{"compound": "potassium trifluoroberyllate", "space_group": "Cmc21", "method": "r2SCAN+rVV10", "lowest Γ-point optical vibrational wavenumber [cm⁻¹]": 50, "highest phonon frequency at Γ with the non-analytical term correction [cm⁻¹]": 1030}
{"compound": "CaBr2", "space_group": "C2/c", "method": "r2SCAN+rVV10", "lowest Γ-point optical vibrational wavenumber [cm⁻¹]": 29, "highest phonon frequency at Γ with the non-analytical term correction [cm⁻¹]": 258}
{"compound": "Cs3PtC2", "space_group": "P-31m", "method": "DFT (PBEsol)", "lowest Γ-point optical vibrational wavenumber [cm⁻¹]": 11, "maximum phonon frequency ω_max at the Gamma point (no NAC) [cm⁻¹]": 1755, "root mean square phonon frequency ω_rms [cm⁻¹]": 467}
{"compound": "RaHfS3", "space_group": "P63/mmc", "method": "r2SCAN+rVV10", "lowest Γ-point optical vibrational wavenumber [cm⁻¹]": 26, "highest phonon frequency at Γ with the non-analytical term correction [cm⁻¹]": 377, "mean wavenumber of the polar vibrational modes [cm⁻¹]": 62}
{"compound": "Cs3Au3Sb2", "space_group": "R-3m", "method": "r2SCAN+rVV10", "lowest Γ-point optical vibrational wavenumber [cm⁻¹]": 21, "highest phonon frequency at Γ with the non-analytical term correction [cm⁻¹]": 191}
{"compound": "GaAlF6", "space_group": "C2/m", "method": "r2SCAN+rVV10", "lowest Γ-point optical vibrational wavenumber [cm⁻¹]": 94, "highest phonon frequency at Γ with the non-analytical term correction [cm⁻¹]": 748}
{"compound": "LaY2Si", "space_group": "R-3m", "method": "DFT (PBEsol)", "lowest Γ-point optical vibrational wavenumber [cm⁻¹]": 40, "maximum phonon frequency ω_max at the Gamma point (no NAC) [cm⁻¹]": 316, "vibrational frequency of lanthanum moving in phase with its own copies [cm⁻¹]": 46}
{"compound": "K3PtH6", "space_group": "P-3m1", "method": "DFT (PBEsol)", "lowest Γ-point optical vibrational wavenumber [cm⁻¹]": 70, "maximum phonon frequency ω_max at the Gamma point (no NAC) [cm⁻¹]": 1987, "vibrational frequency of hydrogen moving in phase with its own copies [cm⁻¹]": 1213}
{"compound": "lithium tetrafluoroaluminate", "space_group": "I-4", "method": "r2SCAN+rVV10", "lowest Γ-point optical vibrational wavenumber [cm⁻¹]": 37, "highest phonon frequency at Γ with the non-analytical term correction [cm⁻¹]": 850}
{"compound": "LuAgTe2", "space_group": "R-3m", "method": "r2SCAN+rVV10", "lowest Γ-point optical vibrational wavenumber [cm⁻¹]": 47, "maximum phonon frequency ω_max [cm⁻¹]": 158}
{"compound": "Ba2LaN2Cl", "space_group": "Pc", "method": "r2SCAN+rVV10", "lowest Γ-point optical vibrational wavenumber [cm⁻¹]": 48, "highest phonon frequency at Γ with the non-analytical term correction [cm⁻¹]": 478, "mean wavenumber of the polar vibrational modes [cm⁻¹]": 90}
{"compound": "Li2Br3O2(ClO2)", "space_group": "P-1", "method": "r2SCAN+rVV10", "lowest Γ-point optical vibrational wavenumber [cm⁻¹]": 38, "highest phonon frequency at Γ with the non-analytical term correction [cm⁻¹]": 869}
{"compound": "type-a potassium copper fluoride", "method": "r2SCAN+rVV10", "lowest Γ-point optical vibrational wavenumber [cm⁻¹]": 58, "maximum phonon frequency ω_max at the Gamma point (no NAC) [cm⁻¹]": 503}
{"compound": "Na2SiO3", "space_group": "Cc", "method": "r2SCAN+rVV10", "lowest Γ-point optical vibrational wavenumber [cm⁻¹]": 89, "highest phonon frequency at Γ with the non-analytical term correction [cm⁻¹]": 1096}
{"compound": "α-GeSe", "space_group": "Pnma", "method": "r2SCAN+rVV10", "lowest Γ-point optical vibrational wavenumber [cm⁻¹]": 35, "highest phonon frequency at Γ with the non-analytical term correction [cm⁻¹]": 236}
{"compound": "B20 PtGa", "method": "DFT (r2SCAN)", "lowest Γ-point optical vibrational wavenumber [cm⁻¹]": 68, "maximum phonon frequency ω_max at the Gamma point (no NAC) [cm⁻¹]": 223}
{"compound": "rubidium tetraselenotungstate", "space_group": "Pnma", "method": "r2SCAN+rVV10", "lowest Γ-point optical vibrational wavenumber [cm⁻¹]": 20, "highest phonon frequency at Γ with the non-analytical term correction [cm⁻¹]": 330}
{"compound": "Ca2BiBr", "space_group": "R-3m", "method": "r2SCAN+rVV10", "lowest Γ-point optical vibrational wavenumber [cm⁻¹]": 50, "highest phonon frequency at Γ with the non-analytical term correction [cm⁻¹]": 204}
{"compound": "HP-bismuth oxide", "method": "r2SCAN+rVV10", "lowest Γ-point optical vibrational wavenumber [cm⁻¹]": 34, "highest phonon frequency at Γ with the non-analytical term correction [cm⁻¹]": 616}
{"compound": "K8Li6Be6GeF30", "space_group": "P3", "method": "r2SCAN+rVV10", "lowest Γ-point optical vibrational wavenumber [cm⁻¹]": 31, "highest phonon frequency at Γ with the non-analytical term correction [cm⁻¹]": 933}
{"compound": "bismuth selenoiodide", "space_group": "Pnma", "method": "r2SCAN+rVV10", "lowest Γ-point optical vibrational wavenumber [cm⁻¹]": 23, "highest phonon frequency at Γ with the non-analytical term correction [cm⁻¹]": 194}
{"compound": "cubic CsSnBr3", "space_group": "Pm-3m", "method": "r2SCAN+rVV10", "lowest Γ-point optical vibrational wavenumber [cm⁻¹]": 28, "highest phonon frequency at Γ with the non-analytical term correction [cm⁻¹]": 162, "mean wavenumber of the polar vibrational modes [cm⁻¹]": 48}
{"compound": "YAgTe2", "space_group": "P3m1", "method": "r2SCAN+rVV10", "lowest Γ-point optical vibrational wavenumber [cm⁻¹]": 57, "highest phonon frequency at Γ with the non-analytical term correction [cm⁻¹]": 195}
{"compound": "BaMgS2", "space_group": "Cmc21", "method": "r2SCAN+rVV10", "lowest Γ-point optical vibrational wavenumber [cm⁻¹]": 54, "highest phonon frequency at Γ with the non-analytical term correction [cm⁻¹]": 444, "mean wavenumber of the polar vibrational modes [cm⁻¹]": 73}
{"compound": "K2CuAs", "space_group": "Cmcm", "method": "r2SCAN+rVV10", "lowest Γ-point optical vibrational wavenumber [cm⁻¹]": 66, "highest phonon frequency at Γ with the non-analytical term correction [cm⁻¹]": 292}
{"compound": "TlIF", "space_group": "C2/m", "method": "r2SCAN+rVV10", "lowest Γ-point optical vibrational wavenumber [cm⁻¹]": 30, "highest phonon frequency at Γ with the non-analytical term correction [cm⁻¹]": 328}
{"compound": "potassium hexafluoroarsenate", "space_group": "P3m1", "method": "r2SCAN+rVV10", "lowest Γ-point optical vibrational wavenumber [cm⁻¹]": 26, "highest phonon frequency at Γ with the non-analytical term correction [cm⁻¹]": 740}
{"compound": "Na2ZrSe3", "space_group": "C2/m", "method": "r2SCAN+rVV10", "lowest Γ-point optical vibrational wavenumber [cm⁻¹]": 65, "highest phonon frequency at Γ with the non-analytical term correction [cm⁻¹]": 263}
{"compound": "Cs2GeSe4", "space_group": "C2/m", "method": "r2SCAN+rVV10", "lowest Γ-point optical vibrational wavenumber [cm⁻¹]": 27, "highest phonon frequency at Γ with the non-analytical term correction [cm⁻¹]": 343}
{"compound": "RbB2F7", "space_group": "P-1", "method": "r2SCAN+rVV10", "lowest Γ-point optical vibrational wavenumber [cm⁻¹]": 41, "highest phonon frequency at Γ with the non-analytical term correction [cm⁻¹]": 1367}
{"compound": "Y2CI2", "space_group": "R-3m", "method": "r2SCAN+rVV10", "lowest Γ-point optical vibrational wavenumber [cm⁻¹]": 60, "highest phonon frequency at Γ with the non-analytical term correction [cm⁻¹]": 509, "mean wavenumber of the polar vibrational modes [cm⁻¹]": 121}
{"compound": "skutterudite iridium triarsenide", "method": "DFT (r2SCAN)", "lowest Γ-point optical vibrational wavenumber [cm⁻¹]": 123, "maximum phonon frequency ω_max at the Gamma point (no NAC) [cm⁻¹]": 289}